First-principles data

At the PBEsol, with HSE06's band energies level, K2ZnPb (Cmcm) (carriers: electrons) shows a μ_n from full matrix elements, maximum over axes of 140 cm² V⁻¹ s⁻¹, an electron weighted mobility μ_w (mobility × DOS mass^(3/2)) of 60 cm² V⁻¹ s⁻¹, an electron transport lifetime τ_tr of 31 fs, a magnitude of the Seebeck coefficient at an electron concentration of 10¹⁸ cm⁻³ in that model of 440 μV/K, an acoustic phonon contribution to electron resistivity (to the nearest 5%) of 0.0 % and a HSE06 electron DOS effective mass of 0.74 m_0.